Simulation summary

With PBEsol, we obtain for SrPbZr$_{2}$O$_{6}$ [Amm2] a unit-cell volume (Z = 2) of 280.8 Å³.
Calculations on BN [F-43m] with PBE yield a unit cell volume (Z = 4) of 47.55 Å³.
With HSE06, we obtain for Cd$_{3}$Zn$_{5}$S$_{6}$Te$_{2}$ [P3m1] a unit cell volume of 387.2 Å³ and a number of atoms in the cell of 16.
With PET-OMat-S (machine-learned potential), we obtain for MnCo$_{2}$Pt$_{4}$Ni [P2/m] a cell volume of 105.7 Å³ and a number of formula units Z of 1.
Calculations on Ir$_{8}$Ni [I4/mmm] with PET-OMat-S (machine-learned potential) yield a volume of the unit cell of 255.3 Å³ and a number of atoms in the cell of 18.
Calculations on CuZr [Cm] with EAM (force field) (remark: doubtful: it relaxed to a cell whose proportions differ from the given one's by over 8%) yield a unit cell volume (Z = 8) of 291.0 Å³ and a volume per atom of 18.19 Å³.
Calculations on KBH4 [P42/nmc] with PET-OMATPES (a learned potential that was trained on r²SCAN), at its own relaxed structure and not DFT's yield a cell volume V (12 atoms) of 143.4 Å³.
With HSE06, we obtain for Mn$_{3}$WO$_{6}$ [R$\bar{3}$] a unit cell volume (hexagonal axes, Z = 6) of 713.4 Å³ and a volume per atom of 11.89 Å³.
With SCAN+rVV10, we obtain for Na$_{6}$OTe$_{2}$ [P$\bar{3}$m1] a unit cell volume (9 atoms) of 204.7 Å³.
With r2SCAN, we obtain for Ti$_{5}$Zn$_{4}$Ga [P4/mmm] a unit cell volume of 154.0 Å³ and a number of formula units Z of 1.
With r2SCAN, we obtain for Y$_{4}$Ag$_{2}$ZnAl [R$\bar{3}$m] a cell volume V (hexagonal axes) of 568.3 Å³ and a number of formula units Z of 3.
Calculations on LuScMn$_{2}$O$_{6}$ [P$\bar{3}$m1] with PBE yield a conventional cell volume of 118.7 Å³ and a number of atoms in the cell of 10.
With r²SCAN+rVV10, we obtain for AgZn3ScSe5 [P3m1] a volume of the conventional unit cell (10 atoms) of 222.2 Å³.
With r²SCAN+rVV10, we obtain for ZrHg$_{3}$ [Pm$\bar{3}$m] a unit-cell volume (4 atoms) of 84.12 Å³.
Calculations on Nb$_{4}$MoSi$_{3}$C$_{8}$ [P3m1] with PBEsol yield a volume of the conventional unit cell of 198.4 Å³ and a number of atoms in the cell of 16.
With MACE-MPA-0 (machine-learned potential), we obtain for CrNi$_{3}$S$_{4}$ [P$\bar{4}$3m] a unit cell volume (8 atoms) of 140.3 Å³.
Calculations on TaVSe5 [Pm] with PBE yield a conventional cell volume (7 atoms) of 188.6 Å³.
With HSEsol+SOC, we obtain for NaScAg2Cl6 [R3] a volume of the unit cell (hexagonal axes) of 700.6 Å³ and a number of atoms in the cell of 30.
With r2SCAN, we obtain for BaSn$_{2}$ [I4$_{1}$/amd] a cell volume of 437.8 Å³, a number of atoms in the cell of 12 and a volume per atom of 36.48 Å³.
With optPBE-vdW, we obtain for PtAg [P-3m1] a unit cell volume (Z = 2) of 66.76 Å³ and a volume per atom of 16.69 Å³.
Calculations on Zr$_{2}$AuAg [Pmmm] with PET-OMat-S (machine-learned potential) (remark: doubtful: it relaxed to a cell whose proportions differ from the given one's by over 8%) yield a unit-cell volume of 79.67 Å³ and a number of atoms in the cell of 4.
With HSE06+D3(BJ), we obtain for Ta$_{2}$NbMoS$_{8}$ [Pmm2] a unit cell volume (12 atoms) of 215.4 Å³ and a volume per atom of 17.95 Å³.
Calculations on IrSiO$_{4}$ [C2] with r2SCAN yield a unit cell volume of 1772 Å³ and a number of formula units Z of 26.
Calculations on anatase TiO$_{2}$ [I4$_{1}$/amd] with HSE06 yield a unit cell volume of 135.9 Å³, a number of formula units Z of 4 and a volume per atom of 11.33 Å³.